Computed values

PBE gives MnF3 (Fd-3m, No. 227) a heat of formation of -2.42 eV atom⁻¹. Measurements on MnF3 (C2/c) find a formation enthalpy of -261 kcal/mol, or -2.83 eV/atom (298.15 K).
TPSS gives Ag4PdNiSn2 (P-4m2, No. 115) (remark: doubtful: it includes the strain energy of another functional's geometry) a heat of formation of -0.13 eV atom⁻¹.
r2SCAN+rVV10 gives LiHgI (Cmcm, No. 63) a heat of formation of -0.86 eV atom⁻¹.
r2SCAN+D4 gives As2O3 (C2) a heat of formation of -1.26 eV atom⁻¹. Measurements on As2O3 (phase not stated) find a formation enthalpy of -657 kJ/mol (298 K).
r2SCAN+rVV10 gives KNb2S4 (P-6m2, No. 187) a heat of formation of -1.45 eV atom⁻¹.
rSCAN gives ScGaN2 (P3m1) (remark: doubtful: it includes the strain energy of another functional's geometry) a heat of formation of -1.20 eV atom⁻¹.
r2SCAN+rVV10 gives UO2Br2 (Pnma, No. 62) a heat of formation of -2.37 eV atom⁻¹. Experiment gives UO2Br2 (phase not stated) a formation enthalpy of -1137.4 kJ/mol (298.15 K, solution calorimetry).
r2SCAN+U+rVV10 predicts that Cs2KCrF5 (I4/mmm, No. 139) has a heat of formation of -2.92 eV atom⁻¹.